Computed values

crystal & symmetry & case & method & remark & highest-frequency Γ mode without LO–TO splitting [1/cm] \\
\hline
Rb$_8$AgAuBr$_6$ & Immm, #71 & - & PET-OMAD-S (machine-learned potential) & without LO-TO splitting & 89 \\
RaS$_2$ & C2/c, #15 & -1.6% isotropic strain within the (001) plane & r²SCAN & without LO-TO splitting & 474 \\
ZrCoZn & P-62m & - & MACE-MPA-0 (machine-learned potential) & without LO-TO splitting & 210 \\
Bi$_6$ZnO$_8$(SO$_4$)$_2$ & C2, #5 & - & r²SCAN & without LO-TO splitting & 1165 \\
Co$_2$AgCu$_2$ & R-3m, #166 & - & SevenNet-0 (machine-learned potential) & without LO-TO splitting & 257 \\
AgAuGa$_2$Te$_4$ & I-4, #82 & - & r²SCAN+rVV10 & without LO-TO splitting & 204 \\
La$_2$NiZn & Amm2, #38 & +1.5% isotropic strain within the (001) plane & r²SCAN & without LO-TO splitting & 165 \\
SrMn4O8 & C2/m & - & r²SCAN+U & without LO-TO splitting & 626 \\
Cd$_7$S$_2$Se$_2$Te$_3$ & R3m, #160 & in the Hg$_7$S$_2$Se$_2$Te$_3$ lattice & GGA-PBEsol & without LO-TO splitting & 265 \\
Sb2TlO4F & C2/m & - & r²SCAN & without LO-TO splitting & 518 \\
KAg$_2$PO$_4$ & I-42m, #121 & - & GGA-PBEsol & without LO-TO splitting & 948 \\
TaPd$_5$ & Cmmm, #65 & +2.4% isotropic strain within the (010) plane & HSE & without LO-TO splitting & 209 \\
Na$_2$MgSiSe$_4$ & I-42m, #121 & - & MACE-MPA-0 (machine-learned potential) & without LO-TO splitting & 394 \\
GePb$_2$Te$_3$ & P-3m1, #164 & P = 6 GPa & LDA & without LO-TO splitting & 164 \\
In$_3$Ga$_2$AsSb$_4$ & R3m, #160 & - & PET-OMAD-S (machine-learned potential) & without LO-TO splitting & 236 \\
AgMnCr$_4$S$_8$ & F-43m, #216 & - & r²SCAN & without LO-TO splitting & 385 \\
Ti$_4$CP$_2$N & P-3m1, #164 & - & PET-OMAD-S (machine-learned potential) & without LO-TO splitting & 604 \\
InBiO$_2$ & P6$_3$/mmc, #194 & -1.2% isotropic strain within the (11-20) plane & r²SCAN & without LO-TO splitting & 545 \\
Hf$_2$NiSn$_3$ & R-3m, #166 & - & r²SCAN & without LO-TO splitting & 261 \\
Sc$_2$GeO$_5$ & Amm2, #38 & - & r²SCAN & without LO-TO splitting & 779 \\
Cs$_2$ZnF$_5$ & P4/mmm, #123 & -1% isotropic strain within the (001) plane & GGA-PBEsol & without LO-TO splitting & 460 \\
Zr$_6$AuSn & Pm-3, #200 & - & GGA-PBEsol & without LO-TO splitting & 254 \\
MgLa2GeO6 & R-3 & at 5 GPa & HSE & without LO-TO splitting & 765 \\
TaMoAs$_2$ & P-3m1, #164 & - & GGA-PBEsol & without LO-TO splitting & 275 \\
KAgTa2N4 & P-3m1 & - & HSE & without LO-TO splitting & 739 \\
MgGd3O & Pm-3m & - & GGA-PBEsol & not the ground state; without LO-TO splitting & 349 \\
TiPd$_2$ & I4/mmm, #139 & +1% uniaxial deformation along [100] & LDA & without LO-TO splitting & 221 \\
MgBeSe$_2$ & Cm, #8 & - & r²SCAN & without LO-TO splitting & 501 \\
MnRhAs & P-62m, #189 & - & r²SCAN & without LO-TO splitting & 258 \\
Pt$_2$AgCu$_5$ & P4/mmm, #123 & - & GGA-PBEsol & without LO-TO splitting & 234 \\
double perovskite Cs$_2$NaTbCl$_6$ & - & - & r²SCAN+rVV10 & without LO-TO splitting & 298 \\
Ba$_2$Mg$_7$F$_{18}$ & P-1, #2 & - & r²SCAN & without LO-TO splitting & 558 \\